Calculated properties

Calculations on a Te substitutional on As in LaAs2 (lanthanum arsenide) (space group P21/c) (4e (0.46, 0.15, 0.67)) with HSE06 hybrid DFT yield a transition level above valence band (+1/0) of 0.39 eV and a transition level below conduction band (+1/0) of 0.01 eV.

Calculations on a Si substitutional on La in melt-quenched amorphous La–O (40 at.% La and 60 at.% O) (⟨…⟩ over sites) with HSE06 hybrid DFT (remark: this method failed its lab check; a learned potential made the glass) yield a transition level above valence band (+1/-1) of 4.08 eV and a transition level below conduction band (+1/-1) of 0.70 eV.

With r2SCAN with HSE06 band edges, we obtain for a Hf self-interstitial in alpha-NaFeO2-type SrHfN2 (space group R-3m) (remark: further charges may be stable) a transition level above valence band (+1/0) of 1.19 eV and a transition level below conduction band (+1/0) of 0.00 eV.

Calculations on a Ta antisite on the Y site in T-YTaO4 with HSE06 hybrid DFT (remark: further charges may be stable) yield a transition level above valence band (+2/+1) of 3.98 eV, a transition level below conduction band (+2/+1) of 2.08 eV, a transition level above valence band (+1/0) of 5.20 eV and a transition level below conduction band (+1/0) of 0.85 eV.

With HSE06 hybrid DFT, we obtain for the complex formed by a Ba substitutional on Hf and an In substitutional on Hf in monoclinic HfO2 (space group P21/c) (remark: the host may rearrange around Ba_Hf–In_Hf(0); the host may rearrange around Ba_Hf–In_Hf(-1)) a transition level above valence band (0/-1) of 0.83 eV and a transition level below conduction band (0/-1) of 4.86 eV.

Calculations on Ge vacancy in Sr5Ge2N6 (space group C2/c) with r2SCAN with HSE06 band edges yield a transition level above valence band (0/-1) of 2.00 eV and a transition level below conduction band (0/-1) of 0.50 eV.

With HSE06 hybrid DFT, we obtain for the complex formed by a Mg substitutional on Hf and a W substitutional on Hf in ordered Hf0.5Zr0.5O2 (space group Pc) (ordered alloy structure) (remark: some electrons of Mg_Hf–W_Hf(-5) may be the host's own; Mg_Hf–W_Hf(-5) may not be converged; some electrons of Mg_Hf–W_Hf(-6) may be the host's own; Mg_Hf–W_Hf(-6) may not be converged) a transition level above valence band (-5/-6) of 5.57 eV and a transition level below conduction band (-5/-6) of 0.02 eV.

With r2SCAN+rVV10 with HSE06 band edges, we obtain for a vanadium substitutional on La in BaLaAuTeSe2 (space group Cmcm) (remark: further charges may be stable) a transition level above valence band (+1/0) of 0.02 eV, a transition level below conduction band (+1/0) of 1.74 eV, a transition level above valence band (0/-1) of 0.56 eV and a transition level below conduction band (0/-1) of 1.21 eV.